| formula | space group | method | remark | result |
|---|---|---|---|---|
| AlCoNiCu | Pmmm | HSE06 | doubtful | cell volume (4 atoms) 47.96 Å³ |
| In6AlAs7 | Cm | MACE-MPA-0 (machine-learned potential) | - | cell volume (Z = 2) 803.4 Å³; volume per atom 28.69 Å³ |
| W2Mo2S5Te3 | P3m1 | r2SCAN+D3(BJ) | - | cell volume 244.4 Å³; number of formula units Z 1 |
| AsS | P212121 | r2SCAN+rVV10 | - | cell volume (16 atoms) 442.6 Å³; volume per atom 27.66 Å³ |